Computed values

Q: What does r2SCAN+D3(BJ) give for an isolated sheet of BaO4Sn3 (on the lattice of PbSn3O4)?
A: The calculated smallest direct gap is 2.090 eV.